r2SCAN, against HSE06's band edges run on MgSiAsP (I2_12_12_1), H_i finished: donor depth below Ec = 0.57 eV, depth of the defect's deepest level from the nearer band edge = 0.57 eV, EA − EV = 1.32 eV, formation energy of H_i⁺ at the VBM = 0.42 eV
hybrid DFT (HSE06) run on CaYPdAg (F-43m) finished: electronic density of states near the Fermi level (within about 0.2 eV) = 0.553 states/eV per atom, average vF = 7.240 10⁵ m/s, Hill shear modulus = 23.70 GPa, E_Hill = 62.95 GPa, elastic stiffness c11 = 94.68 GPa, elastic stiffness c12 = 44.26 GPa
DFT (r2SCAN) run on Tm2Mn3Si5 (P4/mnc), (110) surface plane, Mn termination above Si finished: electron work function = 3.97 eV
DFT (r2SCAN) run on YbCo2Si2 (I4/mmm) finished: real part of the relative permittivity at 633 nm = -3.6, ε2 at 633 nm = 15
r2SCAN+rVV10 with HSE06 band edges run on ML MoS2/Al (100) interface (remark: this method failed a lab check: a barrier's change between two contacts, against spectra) finished: φBn = 0.479 eV, φBp = 1.599 eV
DFT (r2SCAN) run on Cd2PtO4 (Cmmm), on the lattice of Ca2PtO4 finished: theoretical minimum direct band gap = 0.876 eV
DFT-PBEsol run on Fe4Pt (I4/m), ↑↑↓ spin order (remark: doubtful) finished: ΔE vs. the FM-start solution = 240.2 meV per Fe atom
DFT (r2SCAN) run on Sc2TcSi2 (P4/mbm) finished: volume = 16.6 A^3/atom
DFT (r2SCAN) run on Ca2ScNbO6 (C2/m) finished: elastic stiffness C44 = 93.6 GPa, elastic stiffness C55 = 101 GPa, elastic stiffness C66 = 79.7 GPa, elastic stiffness C15 = -0.4 GPa, elastic stiffness C25 = -17.2 GPa, elastic stiffness C35 = -21.8 GPa
DFT-PBEsol run on CaNi2AgZn2 (P-3m1), lattice fixed to that of CaAu2AgZn2 finished: lowest Γ-point phonon frequency excluding acoustic modes (imaginary reported as negative) = 56.24 cm⁻¹
r2SCAN with spin–orbit coupling run on Pb2SiO4 (P-1), n-type carriers finished: Seebeck coefficient (1e+18 cm⁻³ doping, 300 K) = -529 μV K⁻¹, Seebeck coefficient (1e+19 cm⁻³ doping, 300 K) = -336 μV K⁻¹, Seebeck coefficient (1e+20 cm⁻³ doping, 300 K) = -175 μV K⁻¹, Seebeck coefficient (1e+21 cm⁻³ doping, 300 K) = -59 μV K⁻¹
r2SCAN+rVV10 run on Fm-3m TiN (100)/I-43m Li3NbO4 (100) interface (remark: this method failed a lab check: work of separation) finished: work of separation = 2.24 J m⁻²
r2SCAN with HSE06 band edges run on FeSi4As4 (P1), Te_As, 1a position (0.33, 0.23, 0.77), optimal growth conditions for forming this defect (remark: further charges may be stable) finished: E_form (EF at midgap) = 0.67 eV
MACE-MPA-0 (machine-learned potential) run on Au2ZnSiS2Se2 (C2) finished: volume = 23.0 A^3/atom
r2SCAN with HSE06 band edges run on interface between Nb3Ga and c-BN (110) (remark: this method failed its lab check) finished: φBn = 2.84 eV, φBp = 2.94 eV
r2SCAN with spin–orbit coupling run on inverse spinel Mg2SnO4 (Imma), p-type conduction finished: Seebeck coefficient (1e+18 cm⁻³ doping, 300 K) = 807 μV K⁻¹, Seebeck coefficient (1e+19 cm⁻³ doping, 300 K) = 608 μV K⁻¹, Seebeck coefficient (1e+20 cm⁻³ doping, 300 K) = 410 μV K⁻¹, Seebeck coefficient (1e+21 cm⁻³ doping, 300 K) = 211 μV K⁻¹
r2SCAN+D3(BJ)-ATM run on beta-BaZrF6, (110) surface plane, 6.3 Å thick film finished: theoretical band gap = 7.14 eV
r2SCAN+rVV10 with HSE06 band edges run on P4/nmm NaMgAs (001)/Fd-3m Ge (100) heterointerface finished: band offset VBM(NaMgAs) − VBM(Ge) = -0.982 eV, band offset CBM(NaMgAs) − CBM(Ge) = 0.103 eV
DFT (r2SCAN) run on NaHg2AcF8 (P2/m) finished: me* (15° from [100]) = 0.62 m₀, effective mass of electrons in the plane perpendicular to that direction = 0.54 m₀
DFT (r2SCAN) run on CaP3 (C2/m) finished: theoretical band gap = 0.00 eV
DFT (r2SCAN) run on Sc4TiN5 (I4/m) finished: formation energy = -2.13 eV per atom
DFT (r2SCAN) run on LuTaC2 (R-3m) finished: shear modulus μ = 183 GPa, Young's modulus of elasticity = 434 GPa
BEEF-vdW run on FeAg8 (I4/mmm) finished: electronic density of states near the Fermi level (within about 0.2 eV) = 0.655 states/eV per atom, spin polarisation in the vicinity of the Fermi level = -58.96 %, largest atomic spin magnetic moment = 2.995 Bohr magnetons
DFT (r2SCAN) run on Ca2Rh2Si (C2/c) finished: bulk modulus B = 80 GPa